| Crystal | Symmetry | Functional | Result |
|---|---|---|---|
| α-Al$_2$BaGe$_2$ | - | HSE06 with spin–orbit coupling | σ$_c$/τ (undoped, 300 K) 2.7 ×10¹⁸ per Ω m s; σ$_c$/τ (undoped, 600 K) 4.3 ×10¹⁸ per Ω m s; σ$_c$/τ (undoped, 900 K) 6.5 ×10¹⁸ per Ω m s |
| C$_{10}$H$_8$O$_4$N$_6$ | P$\bar{1}$ | r²SCAN+rVV10 | formation energy from the elements -0.12 eV atom⁻¹ |